{"compound": "C4H8Cl2NpO3", "space_group": "#15", "system": "(001) face, HCl termination above H", "method": "r²SCAN+rVV10", "moment within spheres of topmost atoms (Np) [μB]": 0.79}
{"compound": "Ca3CuAl4", "space_group": "#59", "method": "r2SCAN", "absorption of a small sphere in water (400 to 700 nm) [μm²/μm³]": 19, "absorption of a small sphere in water (700 to 1350 nm) [μm²/μm³]": 5.2}
{"compound": "CrNbN", "space_group": "#129", "method": "r2SCAN", "mean interband ε2 from 800 to 2500 nm": 20}
{"compound": "CuGa5O8", "space_group": "#216", "method": "LDA", "remark": "doubtful: it includes the strain energy of another functional's geometry", "formation energy [eV per atom]": -1.90}
{"compound": "SrTiH4", "space_group": "#166", "system": "pressurized to 2 GPa", "method": "HSE06", "remark": "without LO-TO splitting", "highest zone-center phonon [cm⁻¹]": 1573}
{"compound": "Ca5Ga2As", "space_group": "I4/mcm", "method": "r2SCAN", "electrons per atom (filled shells, Ga 4s)": 1.5, "band centre from the Fermi level (filled shells, Ga 4s) [eV]": -5.92, "electrons per atom (filled shells, Ga 4p)": 3.3, "band centre from the Fermi level (filled shells, Ga 4p) [eV]": -1.31, "electrons per atom (filled shells, As 4s)": 1.8, "band centre from the Fermi level (filled shells, As 4s) [eV]": -10.51}
{"compound": "RbPuP2S7", "space_group": "#14", "method": "r2SCAN", "elastic constant (C11) [GPa]": 30.0, "elastic constant (C12) [GPa]": 13.6, "elastic constant (C13) [GPa]": 10.9, "elastic constant (C22) [GPa]": 34.0, "elastic constant (C23) [GPa]": 14.4, "elastic constant (C33) [GPa]": 60.7}
{"compound": "Ce2NiS4", "space_group": "#11", "method": "r2SCAN", "volume [Å³ per atom]": 20.7}
{"compound": "Cr6CN3", "space_group": "#1", "method": "r2SCAN", "plasma frequency [eV]": 1.07, "rms Fermi velocity [×10⁵ m/s]": 1.41, "resistivity times mean free path [×10⁻¹⁶ Ω m²]": 64.9, "lowest plasma frequency [eV]": 0.76, "highest plasma frequency [eV]": 1.41, "resistivity times mean free path along best axis [×10⁻¹⁶ Ω m²]": 38.6}
{"compound": "In2O3", "system": "Ar migration by the interstitial mechanism, bixbyite, charge 0", "method": "HSE06", "remark": "r2SCAN's value in the smaller cell, where this and the later corrections are taken, differs from the larger cell's by 0.27 eV; this method missed its lab check", "migration barrier (in all three dimensions) [eV]": 2.48}
{"compound": "SrLuCuS3", "space_group": "Cmcm", "system": "(010) surface", "method": "r2SCAN", "surface energy [J/m²]": 0.75}
{"compound": "Ga2GeSe", "space_group": "#122", "method": "r2SCAN", "remark": "signs depend on the cell's orientation", "electrons' part of the Pockels coefficient (r63) [pm/V]": 4.64, "electrons' part of the Pockels coefficient (r41) [pm/V]": 4.40}
{"compound": "hexagonal BN", "system": "Be_B–V_B", "method": "r2SCAN", "remark": "Be_B–v_B(-4) may not be converged; Be_B–v_B can rearrange into a lower defect; v_B(-3) may not be converged; v_B can rearrange into a lower defect", "binding energy (positive if they attract) (Be_B(-1) + v_B(-3) → Be_B–v_B(-4)) [eV]": -1.49}
{"compound": "C6H14N8O4S2", "space_group": "#15", "method": "r²SCAN+rVV10", "energy above hull [meV/atom]": 60, "cohesive energy [eV/atom]": 4.42, "density [g/cm³]": 1.67}
{"compound": "Au3InSb", "space_group": "Cmcm", "method": "r2SCAN", "states at the Fermi level per eV per atom of its element (Au 5d)": 0.078, "states at the Fermi level per eV per atom of its element (In 5s)": 0.11, "states at the Fermi level per eV per atom of its element (In 5p)": 0.31, "states at the Fermi level per eV per atom of its element (Sb 5s)": 0.050, "states at the Fermi level per eV per atom of its element (Sb 5p)": 0.46}
{"compound": "Ca3PbS4", "space_group": "#11", "method": "r2SCAN", "volume [Å³ per atom]": 24.1}